{"compound": "Ca2Al2O5", "space_group": "Fmmm", "method": "DFT-r2SCAN", "lattice vibrational entropy at 50 K [J/(mol K)]": 4.5, "lattice vibrational entropy at 100 K [J/(mol K)]": 26.1, "lattice vibrational entropy at 200 K [J/(mol K)]": 85.5, "lattice vibrational entropy at 298 K [J/(mol K)]": 143.1, "lattice vibrational entropy at 600 K [J/(mol K)]": 273.6, "lattice vibrational entropy at 1000 K [J/(mol K)]": 381.6}
{"compound": "monoclinic InZrF5", "space_group": "P2_1/c", "method": "DFT-r2SCAN", "lattice vibrational entropy at 50 K [J/(mol K)]": 35.7, "lattice vibrational entropy at 100 K [J/(mol K)]": 79.1, "lattice vibrational entropy at 200 K [J/(mol K)]": 153.3, "lattice vibrational entropy at 298 K [J/(mol K)]": 210.0, "lattice vibrational entropy at 600 K [J/(mol K)]": 322.7, "lattice vibrational entropy at 1000 K [J/(mol K)]": 409.5}
{"compound": "KAsF6", "space_group": "R-3", "method": "DFT-r2SCAN", "lattice vibrational entropy at 50 K [J/(mol K)]": 30.4, "lattice vibrational entropy at 100 K [J/(mol K)]": 76.0, "lattice vibrational entropy at 200 K [J/(mol K)]": 149.6, "lattice vibrational entropy at 298 K [J/(mol K)]": 207.2, "lattice vibrational entropy at 600 K [J/(mol K)]": 328.8, "lattice vibrational entropy at 1000 K [J/(mol K)]": 426.4}
{"compound": "orthorhombic GaRhSe3", "space_group": "Pnma", "method": "r2SCAN+rVV10", "lattice vibrational entropy at 50 K [J/(mol K)]": 17.5, "lattice vibrational entropy at 100 K [J/(mol K)]": 54.5, "lattice vibrational entropy at 200 K [J/(mol K)]": 119.5, "lattice vibrational entropy at 298 K [J/(mol K)]": 164.5, "lattice vibrational entropy at 600 K [J/(mol K)]": 248.5, "lattice vibrational entropy at 1000 K [J/(mol K)]": 311.5}
{"compound": "monoclinic In(TeO3)F", "space_group": "P2_1/c", "method": "r2SCAN+rVV10", "lattice vibrational entropy at 50 K [J/(mol K)]": 13.2, "lattice vibrational entropy at 100 K [J/(mol K)]": 40.8, "lattice vibrational entropy at 200 K [J/(mol K)]": 94.8, "lattice vibrational entropy at 298 K [J/(mol K)]": 138.0, "lattice vibrational entropy at 600 K [J/(mol K)]": 229.8, "lattice vibrational entropy at 1000 K [J/(mol K)]": 303.0}
{"compound": "tetragonal YbOBr", "space_group": "P4/nmm", "method": "r2SCAN+rVV10", "lattice vibrational entropy at 50 K [J/(mol K)]": 13.5, "lattice vibrational entropy at 100 K [J/(mol K)]": 36.6, "lattice vibrational entropy at 200 K [J/(mol K)]": 71.4, "lattice vibrational entropy at 298 K [J/(mol K)]": 96.0, "lattice vibrational entropy at 600 K [J/(mol K)]": 144.6, "lattice vibrational entropy at 1000 K [J/(mol K)]": 181.8}
{"compound": "monoclinic YInS3", "space_group": "P2_1/m", "method": "r2SCAN+rVV10", "lattice vibrational entropy at 50 K [J/(mol K)]": 22.5, "lattice vibrational entropy at 100 K [J/(mol K)]": 59.0, "lattice vibrational entropy at 200 K [J/(mol K)]": 120.5, "lattice vibrational entropy at 298 K [J/(mol K)]": 164.5, "lattice vibrational entropy at 600 K [J/(mol K)]": 247.5, "lattice vibrational entropy at 1000 K [J/(mol K)]": 310.5}
{"compound": "orthorhombic BaNd2O4", "space_group": "Pnma", "method": "DFT-r2SCAN", "lattice vibrational entropy at 50 K [J/(mol K)]": 18.2, "lattice vibrational entropy at 100 K [J/(mol K)]": 58.8, "lattice vibrational entropy at 200 K [J/(mol K)]": 133.0, "lattice vibrational entropy at 298 K [J/(mol K)]": 190.4, "lattice vibrational entropy at 600 K [J/(mol K)]": 303.1, "lattice vibrational entropy at 1000 K [J/(mol K)]": 390.6}